Calculations on TiFeCoAl (F-43m) with HSE06 yield a calculated energy gap of 1.45 eV.